DFT-r2SCAN predicts that CuAlOS (space group P4/nmm) has a conventional cell volume of 113.3 Å³ and a number of formula units Z of 2. DFT-r2SCAN gives LaNiO3 (space group R-3c) a unit cell volume (hexagonal axes, Z = 6) of 333.5 Å³. DFT-r2SCAN gives Y₃Mg₂Cu₃ (space group Cmcm, no. 63) a conventional cell volume (Z = 4) of 694.1 Å³. MACE-MPA-0 (machine-learned potential) predicts that Na₂CdGeO₄ (space group I-4, no. 82) has a unit cell volume of 242.9 Å³ and a number of atoms in the cell of 16. vdW-DF3-opt1 gives Ta₃Au₂ (space group I4/mmm, no. 139) a volume of the unit cell of 173.5 Å³ and a number of formula units Z of 2. PET-OMat-S (machine-learned potential) predicts that δ-Ni₂Al₃ has a cell volume of 69.02 Å³ and a number of atoms in the cell of 5. SevenNet-0 (machine-learned potential) gives CsCl-type YCu a cell volume V (Z = 1) of 42.07 Å³ and a volume per atom of 21.04 Å³. DFT-HSE06 predicts that AuAgSn (space group P4/nmm, no. 129) has a unit cell volume (Z = 2) of 122.7 Å³ and a volume per atom of 20.45 Å³. PET-OMAD-S (machine-learned potential) predicts that HfTi₃Ta₄Ge₄ (space group I4mm, no. 107) has a conventional cell volume (24 atoms) of 409.6 Å³. DFT-r2SCAN predicts that Mn₅RhIr₄Pd (space group P4/nmm, no. 129) has a cell volume of 302.3 Å³, a number of atoms in the cell of 22 and a volume per atom of 13.74 Å³. DFT-r2SCAN predicts that Ba2CdTeO6 (space group Fm-3m) has a cell volume V (40 atoms) of 586.8 Å³. r2SCAN+rVV10 gives TiSiSe₄ (space group Cmcm, no. 63) a volume of the unit cell of 546.5 Å³ and a number of formula units Z of 4. SevenNet-0 (machine-learned potential) predicts that spinel zinc indate has a volume of the conventional unit cell (Z = 8) of 742.1 Å³. WC predicts that zinc-blende CdS (space group F-43m) has a unit-cell volume of 195.5 Å³ and a number of atoms in the cell of 8. DFT-r2SCAN gives V₂CGe (space group R3m, no. 160) a cell volume V (hexagonal axes) of 140.3 Å³ and a number of atoms in the cell of 12. PET-OMat-S (machine-learned potential) gives PbGe₃ (space group P3m1, no. 156) a unit cell volume of 343.5 Å³ and a number of atoms in the cell of 12. DFT-PBEsol predicts that Cu₂Fe₂PAs (space group P4mm, no. 99) has a unit-cell volume of 70.43 Å³ and a number of formula units Z of 1. PET-OMat-S (machine-learned potential) predicts that Cs₂WBr₆ (cesium hexabromotungstate(IV)) (space group Fm-3m, no. 225) has a cell volume V of 1366 Å³ and a number of formula units Z of 4. DFT-r2SCAN predicts that TiNb₂C₂ (space group Immm, no. 71) has a unit cell volume of 129.0 Å³ and a number of atoms in the cell of 10. r2SCAN+rVV10 predicts that NaGaTi₂O₆ (space group Cmcm, no. 63) has a cell volume V (Z = 4) of 474.0 Å³. DFT-r2SCAN predicts that SrPd₄Zn₆ (space group P-6m2, no. 187) has a cell volume V of 186.6 Å³ and a number of atoms in the cell of 11. SevenNet-0 (machine-learned potential) gives Bi₂Sb₄O₈S (space group P-1, no. 2) a conventional cell volume of 303.6 Å³ and a number of formula units Z of 1. DFT-PBE gives CeMg₂ZnIn₃ (space group Fmm2, no. 42) a cell volume V (28 atoms) of 667.8 Å³. PET-MAD-S 1.6 (machine-learned potential) predicts that WTi₃CN (space group Amm2, no. 38) has a conventional cell volume (Z = 2) of 149.3 Å³. r2SCAN0 predicts that Pd₂In₃ (space group P-3m1, no. 164) has a unit cell volume (Z = 1) of 98.25 Å³ and a volume per atom of 19.65 Å³. MACE-MPA-0 (machine-learned potential) gives Si₅C₃Ge₂ (space group Cm, no. 8) a volume of the unit cell (20 atoms) of 277.9 Å³. MACE-MPA-0 (machine-learned potential) predicts that V₈Pd (space group I4/mmm, no. 139) has a unit cell volume of 242.9 Å³ and a number of formula units Z of 2. revTPSS predicts that Ti2Rh (space group I4/mcm) has a unit-cell volume of 192.6 Å³, a number of formula units Z of 4 and a volume per atom of 16.05 Å³. optB86b-vdW predicts that Mo₂C (dimolybdenum carbide) (space group Pbcn, no. 60) has a cell volume V (12 atoms) of 148.7 Å³ and a volume per atom of 12.39 Å³. DFT-r2SCAN gives Cr₆PdGa₄ (space group P4/mmm, no. 123) a conventional cell volume of 302.9 Å³ and a number of atoms in the cell of 22. PET-OMat-S (machine-learned potential) gives Co₃Pt₂Pd₅ (space group P4/mmm, no. 123) a unit cell volume of 141.4 Å³ and a number of formula units Z of 1. DFT-r2SCAN gives Pt₅SiSb (space group P4/mmm, no. 123) a volume of the unit cell of 112.9 Å³ and a number of atoms in the cell of 7.